DFT results

According to r2SCAN+U, PbCd2CoF8 in P2/m, monoclinic has a distance to the next valence band of its spin of 0.35 eV. At the HSE06 level, La2S3 in Pnma, orthorhombic shows a computed least direct gap of 1.72 eV. Experimentally, La2S3 (γ, Th3P4-defect structure, I-43d) has an optical gap of 2.9 eV. According to PBEsol, MnTlSn in I4mm, tetragonal has a lowest optical phonon at the zone centre (negative if imaginary) of 46.72 cm⁻¹. According to r2SCAN, Mg2Ir5AlSi2 in P4/mbm has an interband ε2 (0.5 eV) of 67, an interband ε2 (0.75 eV) of 52, an interband ε2 (1 eV) of 38, an interband ε2 (1.25 eV) of 22, an interband ε2 (1.5 eV) of 16 and an interband ε2 (2 eV) of 13.